crystal; space group; functional; result
R-3c Al2O3(11-23) on Fm-3m NdN(100); -; r2SCAN+rVV10; "work of separation 2.12 J/m^2; shortest distance across the interface 1.83 Å; dipole-induced potential shift at the interface 0.670 eV"
AgF2Rb; R-3m, No. 166; r2SCAN; calculated VBM–CBM gap 3.03 eV